First-principles data

rhombohedral CaAu4InGa2 (R-3m) by DFT (r2SCAN) => bulk modulus K 73 GPa
orthorhombic TiAu5Zn4 (Pmmm) by DFT (r2SCAN) => bulk modulus K 138 GPa
monoclinic Ca3PbTi4O12 (Pm) by DFT (r2SCAN) => bulk modulus K 150 GPa
Pu3Co (Cmcm) by DFT (r2SCAN) => bulk modulus K 46 GPa
Ni2Te3O8 (C2/c) by DFT (r2SCAN) => bulk modulus K 58 GPa
hexagonal Ti2RhGa3 (P63/mmc) by DFT (r2SCAN) => bulk modulus K 135 GPa
monoclinic C12H14N2NiO4 (C2/c) by r2SCAN+rVV10 => bulk modulus K 38 GPa
hexagonal La2Cu3Al (P63/mmc) by DFT-PBEsol => bulk modulus K 78 GPa